Computed values

| Compound | Space group | Case | Theory | Remark | Formation energy with the Fermi level at midgap [eV] |
|---|---|---|---|---|---|
| Ag2P3 | C2/m | C on P's site, site 4i at 0.32 0 0.03, in the growth that favours it most | r2SCAN with HSE06 band edges | - | 2.24 |
| GeSi2As3 | C2/m | Si vacancy, site 4i at 0.26 0 0.71, in the growth that favours it most | r2SCAN+rVV10 with HSE06 band edges | further charges may be stable | 1.84 |
| Ag2BaO2 | No. 141 | O_{i} defect, chemical potentials set by the host's decomposition products | r2SCAN with HSE06 band edges | further charges may be stable | 1.36 |
| Y2TeSe2 | No. 71 | N_{Te} defect, growth conditions giving the lowest defect formation energy | r2SCAN+rVV10 with HSE06 band edges | further charges may be stable | 2.89 |